Simulation summary

r²SCAN+rVV10 shifted to the HSE06 gap gives SnU3Rb2S8 (#160) an ordinary refractive index at 589 nm of 3.28 and a refractive index n_c at 589 nm of 2.09.
DFT (r2SCAN) gives Nb4TiS8 (#194) a maximum local magnetic moment of 0.39 Bohr magnetons, a saturation magnetization of 0.01 T, a modulus of the electron spin polarization P(E_F) of 67 % and a lowest energy among non-FM spin configurations, referenced to FM of 15 meV per magnetic atom.